| crystal | space group | theory | result | expt. |
|---|---|---|---|---|
| monoclinic SrH2Cl2 | C2/m | r2SCAN+rVV10 | effective mass of holes in a direction inclined at 3° to [10−1] 3.2 m_e; hole mass along the b-axis 7.2 m_e; effective mass of holes in a direction inclined at 7° to [101] 7.6 m_e | - |
| monoclinic NbMn2P12 | C2/c | r2SCAN | hole mass along the b-axis 1.9 m_e; m* of holes at 26° from the a-axis 4.8 m_e; hole mass 26° off the ab-plane normal 21 m_e | - |
| orthorhombic Ag2SnTeS2 | Cmc21 | r2SCAN+rVV10 | hole effective mass along c 0.49 m_e; hole mass along the b-axis 0.69 m_e; a-axis hole effective mass 2.0 m_e | - |
| C14H11N3O2 | P-1 | r2SCAN+rVV10 | effective mass of holes at 9° to the b-axis 9.4 m_e; valence-band hole effective mass at an angle of 13° to c 14 m_e | - |
| Rb6InP3S14 | C2/c | r2SCAN+rVV10 | hole effective mass along c 2.0 m_e; hole effective mass perpendicular to the bc plane 7.4 m_e; hole mass along the b-axis 21 m_e | - |
| triclinic MnTi3Sb2(PO4)6 | P1 | r2SCAN+U | effective mass of holes in a direction inclined at 8° to [011] 19 m_e; hole effective mass at 5° from the normal to the bc plane 44 m_e | - |
| orthorhombic KHo2CuSe4 | Cmcm | r2SCAN+rVV10 | a-axis hole effective mass 0.32 m_e; hole effective mass along c 1.2 m_e; hole mass along the b-axis 2.5 m_e | - |
| tetragonal Rb2PtH4 | P42/mnm | r2SCAN | ab-plane hole mass 26 m_e; hole effective mass along c 23 m_e | - |
| triclinic Ag3Cu3P2S8 | P1 | r2SCAN | valence-band hole effective mass at an angle of 19° to c 0.69 m_e; effective hole mass at 20 degrees from the direction perpendicular to the a–c plane 0.85 m_e; hole effective mass at 9° from the normal to the bc plane 1.7 m_e | - |
| monoclinic CsFeZrSe3 | P21/m | r2SCAN+rVV10 | hole mass along the b-axis 4.7 m_e; m* of holes at 3° from the a-axis 8.4 m_e | - |
| monoclinic TiGeSe6 | C2/m | r2SCAN+rVV10 | hole mass along the b-axis 0.54 m_e; hole effective mass along c 0.63 m_e; hole effective mass perpendicular to the bc plane 2.5 m_e | - |
| chalcopyrite ZnGeP2 | I-42d | r2SCAN | ab-plane hole mass 0.41 m_e; hole effective mass along c 0.37 m_e | hole mass 0.5 m_e (260 to 430 K, transport) |